{"formula": "PtRhBa", "sg": "P4₁22", "xc": "DFT-PBE", "magnetic moment per formula unit [μB]": 0.00}
{"formula": "Mg5Ta4O15", "sg": "P1", "xc": "DFT-PBEsol", "magnetic moment [μB per formula unit]": 0.00}
{"formula": "Cu₂Ni₂IrCo", "sg": "C2/m", "xc": "DFT (LDA)", "remark": "another spin order may be lower", "magnetic moment [μB/formula unit]": 2.66}
{"formula": "Sn₂Pd₄K", "sg": "I4/mcm", "xc": "DFT-r2SCAN", "total spin moment [μB per formula unit]": 0.00}
{"formula": "LaCu2O4", "sg": "C2/c", "xc": "r²SCAN+U", "remark": "the magnetic order is undecided", "net magnetic moment [μB/formula unit]": 1.00}
{"formula": "GaCrVZr", "sg": "F4̄3m", "xc": "r²SCAN+rVV10", "net magnetic moment [μB/formula unit]": 0.00}
{"formula": "OsScBa₂O₆", "sg": "P4/mmm", "xc": "DFT-r2SCAN", "magnetic moment [μB per formula unit]": 0.00}
{"formula": "niobium(II) oxide (NbO)", "sg": "P6₃/mmc", "xc": "DFT-PBE", "total magnetic moment [μB/formula unit]": 0.00}
{"formula": "HgTcF6", "sg": "P4/m", "xc": "DFT-r2SCAN", "net magnetic moment [μB per formula unit]": 0.00}
{"formula": "Al₄Pt₂V", "sg": "R3̄m", "xc": "HISS", "remark": "not the ground state", "total spin moment per formula unit [μB]": 0.00}
{"formula": "Cr₃Sr₂As₂O₂", "sg": "I4̄m2", "xc": "DFT-PBEsol", "remark": "another spin order may be lower", "magnetic moment [μB/formula unit]": 3.25}
{"formula": "In2SiTe5", "sg": "Cmc21", "xc": "r²SCAN+rVV10", "net moment per formula unit [μB]": 0.00}
{"formula": "Ac2Ni2Hg", "sg": "Cmmm", "xc": "r²SCAN+rVV10", "magnetic moment [μB per formula unit]": 0.00}
{"formula": "PbAu₂Ti₃", "sg": "P4/mmm", "xc": "DFT-PBEsol", "remark": "another spin order may be lower", "magnetic moment [μB/formula unit]": 1.05}
{"formula": "Mn2CoB2", "sg": "Cmmm", "xc": "r²SCAN+rVV10", "magnetic moment [μB per formula unit]": 6.90}
{"formula": "GaNi₄Ti₃", "sg": "P4/mmm", "xc": "DFT-r2SCAN", "net magnetic moment [μB per formula unit]": 0.00}